| compound | space group | theory | result |
|---|---|---|---|
| NaLaHf2O6 | Amm2 | vdW-DF-cx | unit cell volume (20 atoms) 272.7 Å³ |
| Sn3Te2I2 | C2/m | HSE06 | unit cell volume 546.4 Å³; number of formula units Z 2; volume per atom 39.03 Å³ |
| SrY6Te8 | Fm-3m | r²SCAN+rVV10 | unit cell volume (60 atoms) 1862 Å³; volume per atom 31.04 Å³ |
| Na2Zn2O3 | P43212 | r2SCAN | unit cell volume (Z = 4) 354.8 Å³; volume per atom 12.67 Å³ |
| AgInSe2 | Pmn21 | PBEsol | unit cell volume (8 atoms) 220.4 Å³ |
| ScNiBe2 | C2/m | PBE | unit cell volume 287.5 Å³; number of atoms in the cell 24 |
| Ni5InCu4Bi2 | Cm | r2SCAN | unit cell volume (Z = 2) 333.6 Å³; volume per atom 13.90 Å³ |
| C2HCuN4O2 | P212121 | r²SCAN+rVV10 | unit cell volume 458.8 Å³; number of formula units Z 4 |